We ran r2SCAN+rVV10 on Cs1 Li1 Sb1 Tl1 (R3m, no. 160) and found that its zz component of the Cs electric-field-gradient tensor in its principal axis system is -5.17 ×10²¹ V/m², its cesium electric field gradient (EFG) asymmetry parameter is 0.00, its magnitude of the Cs quadrupole coupling constant is 0.429 MHz, its highest-frequency Cs NQR line is 0.092 MHz, its zz component of the Li electric-field-gradient tensor in its principal axis system is 0.22 ×10²¹ V/m² and its lithium electric field gradient (EFG) asymmetry parameter is 0.00.

When Cs2Na2BaF7 (C2/m) is calculated with DFT (r2SCAN), the zz component of the Cs electric-field-gradient tensor in its principal axis system is -1.35 ×10²¹ V/m², the cesium electric field gradient (EFG) asymmetry parameter is 0.52, the magnitude of the Cs quadrupole coupling constant is 0.112 MHz, the highest-frequency Cs NQR line is 0.023 MHz, the zz component of the Na electric-field-gradient tensor in its principal axis system is 0.69 ×10²¹ V/m² and the sodium electric field gradient (EFG) asymmetry parameter is 0.73.

When monoclinic C11H10AgN3O3 (P2/c) is calculated with r2SCAN+rVV10, the zz component of the Ag electric-field-gradient tensor in its principal axis system is -17.9 ×10²¹ V/m² and the silver electric field gradient (EFG) asymmetry parameter is 0.42.

We ran DFT (r2SCAN) on B3 C1 V3 (Cmcm, no. 63) and found that its zz component of the C electric-field-gradient tensor in its principal axis system is -1.39 ×10²¹ V/m² and its carbon electric field gradient (EFG) asymmetry parameter is 0.01.

When Cr2 Na2 O8 Pd1 (P$\bar{1}$, no. 2) is calculated with DFT (r2SCAN), the zz component of the Na electric-field-gradient tensor in its principal axis system is -0.56 ×10²¹ V/m², the sodium electric field gradient (EFG) asymmetry parameter is 0.36, the magnitude of the Na quadrupole coupling constant is 1.40 MHz, the highest-frequency Na NQR line is 0.715 MHz, the zz component of the Cr electric-field-gradient tensor in its principal axis system is 0.88 ×10²¹ V/m² and the chromium electric field gradient (EFG) asymmetry parameter is 0.97.

When Ag1 Au4 La1 (F$\bar{4}$3m, no. 216) is calculated with DFT (r2SCAN), the zz component of the La electric-field-gradient tensor in its principal axis system is 0.00 ×10²¹ V/m² and the zz component of the Ag electric-field-gradient tensor in its principal axis system is 0.00 ×10²¹ V/m².

When BiInGa2S6 (C2/c) is calculated with DFT (r2SCAN), the zz component of the Bi electric-field-gradient tensor in its principal axis system is 6.57 ×10²¹ V/m², the bismuth electric field gradient (EFG) asymmetry parameter is 0.32, the magnitude of the Bi quadrupole coupling constant is 67.0 MHz, the highest-frequency Bi NQR line is 11.1 MHz, the zz component of the In electric-field-gradient tensor in its principal axis system is -11.2 ×10²¹ V/m² and the indium electric field gradient (EFG) asymmetry parameter is 0.26.

When Au4 Ba2 Ga3 Sn1 (P$\bar{4}$m2, no. 115) is calculated with DFT (r2SCAN), the zz component of the Ba electric-field-gradient tensor in its principal axis system is 2.15 ×10²¹ V/m², the barium electric field gradient (EFG) asymmetry parameter is 0.37, the magnitude of the Ba quadrupole coupling constant is 12.3 MHz, the highest-frequency Ba NQR line is 6.26 MHz, the zz component of the Sn electric-field-gradient tensor in its principal axis system is -12.8 ×10²¹ V/m² and the tin electric field gradient (EFG) asymmetry parameter is 0.00.